Computed values

With r2SCAN, we obtain for CaZnSi2N4 (space group I-4) a volume of the conventional unit cell (16 atoms) of 179.5 Å³ and a volume per atom of 11.22 Å³.
Calculations on Cs4Sr3F10 (space group I4/mmm) with r2SCAN yield a unit cell volume of 766.7 Å³ and a number of atoms in the cell of 34.
Calculations on BaPbWO6 (space group P312) with PBEsol yield a unit-cell volume (9 atoms) of 146.8 Å³ and a volume per atom of 16.31 Å³.
Calculations on Tl4Bi (space group P-3m1) with PBEsol yield a volume of the conventional unit cell (Z = 1) of 145.6 Å³.
With revTPSS, we obtain for rock salt YAs (space group Fm-3m) a unit cell volume (Z = 4) of 194.6 Å³ and a volume per atom of 24.32 Å³.
Calculations on LiCl (space group F-43m) with r2SCAN+rVV10 yield a volume of the unit cell of 160.5 Å³, a number of formula units Z of 4 and a volume per atom of 20.06 Å³.
Calculations on Ti5Mn3In (space group Imm2) with PBEsol yield a cell volume V (Z = 2) of 261.2 Å³ and a volume per atom of 14.51 Å³.
Calculations on Mn2Si3O8 (space group P-4) with r2SCAN yield a cell volume (39 atoms) of 526.5 Å³.
With PBE+D3(BJ), we obtain for hexagonal GaTe a unit cell volume of 239.3 Å³ and a number of atoms in the cell of 8.
With r2SCAN+rVV10, we obtain for KSn30MoSe32 (space group P1) a unit-cell volume (64 atoms) of 1736 Å³ and a volume per atom of 27.12 Å³.
Calculations on IrPb (space group Cmcm) with PET-OMat-S (machine-learned potential) yield a cell volume V of 173.5 Å³, a number of atoms in the cell of 8 and a volume per atom of 21.69 Å³.
Calculations on Mg2GdPtCd2 (space group P-62m) with PBE+U yield a unit-cell volume (18 atoms) of 395.6 Å³ and a volume per atom of 21.98 Å³.
Calculations on Hf4SiC3 (space group P63/mmc) with r2SCAN yield a unit cell volume (16 atoms) of 223.3 Å³ and a volume per atom of 13.96 Å³.
Calculations on VNb3S4Se4 (space group P-3m1) with PBE+D3(BJ) yield a unit cell volume of 227.9 Å³ and a number of formula units Z of 1.
With PBE, we obtain for cotunnite (PbCl2) (space group Pnma) a unit cell volume (12 atoms) of 338.6 Å³.
Calculations on WSeTe (space group Pnma) with r2SCAN+D3(BJ) yield a unit cell volume (Z = 4) of 280.1 Å³.
Calculations on YMoPt2 (space group Amm2) with SevenNet-0 (machine-learned potential) (remark: doubtful: it relaxed to a cell whose proportions differ from the given one's by over 8%) yield a unit-cell volume of 149.9 Å³ and a number of formula units Z of 2.
With r2SCAN, we obtain for Hf4WCN4 (space group I4mm) a unit-cell volume of 228.3 Å³ and a number of formula units Z of 2.
Calculations on Li2SnF6 (space group P-31m) with PET-MAD-S 1.6 (machine-learned potential) yield a unit cell volume of 95.35 Å³ and a number of formula units Z of 1.
With BEEF-vdW, we obtain for Ti2PdSiGe (space group Pmc21) a cell volume of 155.2 Å³ and a number of atoms in the cell of 10.
Calculations on Zr6Co5Ru (space group Cmmm) with r2SCAN yield a conventional cell volume (24 atoms) of 400.3 Å³.
With r2SCAN, we obtain for cubic CdS (space group F-43m) a cell volume V (Z = 4) of 203.7 Å³.
With PET-OMat-S (machine-learned potential), we obtain for TaPtSi (space group P63mc) a unit cell volume (Z = 2) of 94.98 Å³ and a volume per atom of 15.83 Å³.
Calculations on super-Cmcm InSb with optPBE-vdW yield a unit cell volume of 724.9 Å³ and a number of formula units Z of 12.